Computed values

When CmSb3O9 in #63 is calculated with r2SCAN, the electron effective mass m_n* (density of states) is 0.34 mₑ, the electron effective density of states (Nc) at room temperature is 4.9e+18 cm⁻³, the energy of the next same-spin conduction band above the lowest conduction band is 1.21 eV, the effective hole mass is 2.4 mₑ, the hole density-of-states effective mass is 3.7 mₑ and the hole effective density of states (Nv) at room temperature is 1.8e+20 cm⁻³.